orthorhombic SrZrO3 (Pnma)
functional: derived from the RPA on the volume (on r²SCAN's orbitals)
density (RPA): 5.46 g/cm^3
measured: density 5.48 g/cm³